yttrium scandium nitride (YSc2N3) (P-3m1, trigonal) by HSE06 => electronic dielectric constant 8.40, real part of the refractive index 2.90, linear birefringence 0.014, R (below E_g) 0.237, electronic polarizability 12.7 Å³ per formula unit
GdMoO4Cl (C2/m, monoclinic) by HSE06 => electronic dielectric constant 3.38, real part of the refractive index 1.84, linear birefringence 0.103, R (below E_g) 0.087, electronic polarizability 13.2 Å³ per formula unit
BaAgAuGeSe4 (C2) by HSE06 => electronic dielectric constant 6.83, real part of the refractive index 2.61, linear birefringence 0.271, R (below E_g) 0.199, electronic polarizability 34.0 Å³ per formula unit
magnesium zirconium oxide (MgZrO3) (R-3, rhombohedral) by HSE06 => electronic dielectric constant 3.69, real part of the refractive index 1.92, linear birefringence 0.140, R (below E_g) 0.100, electronic polarizability 6.55 Å³ per formula unit
Ca4TiSn3Si4O20 (P-1, triclinic) by r²SCAN => electronic dielectric constant 3.39, ε_ionic 11.7, real part of the refractive index 1.84, linear birefringence 0.054, R (below E_g) 0.088, electronic polarizability 40.8 Å³ per formula unit
strontium platinum fluoride (SrPtF6) (R-3m, rhombohedral) by r²SCAN (remark: has imaginary modes) => electronic dielectric constant 2.71, real part of the refractive index 1.65, linear birefringence 0.104, R (below E_g) 0.060, electronic polarizability 9.22 Å³ per formula unit, max. polar LO freq. 623 1/cm
Sr2Cu(OH)6 (P21/c, monoclinic) by HSE06, on the structure from r2SCAN+U => electronic dielectric constant 2.93
LiCa2C3H (P4/mbm) by r²SCAN => electronic dielectric constant 6.23, ε_ionic 28.5, real part of the refractive index 2.50, linear birefringence 0.232, R (below E_g) 0.183, electronic polarizability 13.1 Å³ per formula unit
silver fluoride (AgF2) (Cmce, orthorhombic) by PBEsol+U => electronic dielectric constant 4.85, ε_ionic 3.64, real part of the refractive index 2.20, linear birefringence 0.690, R (below E_g) 0.141, electronic polarizability 5.60 Å³ per formula unit
Dion–Jacobson RbNdTa2O7 (P4/mmm, tetragonal) by HSE06 => electronic dielectric constant 3.61, real part of the refractive index 1.90, linear birefringence 0.099, R (below E_g) 0.096, electronic polarizability 18.6 Å³ per formula unit
bismuth zinc fluoride (BiZnF5) (C2/c, monoclinic) by r²SCAN (remark: has imaginary modes) => electronic dielectric constant 2.65, ε_ionic 11.7, real part of the refractive index 1.63, linear birefringence 0.039, R (below E_g) 0.057, electronic polarizability 9.17 Å³ per formula unit
YSeF (Cmcm, orthorhombic) by HSE06 => electronic dielectric constant 4.52, real part of the refractive index 2.13, linear birefringence 0.530, R (below E_g) 0.130, electronic polarizability 8.47 Å³ per formula unit